Calculated properties

We ran PBEsol on Na2CdSnCl6 in R3 and found that its lowest optical phonon at the zone centre (negative if imaginary) is 65.60 cm⁻¹.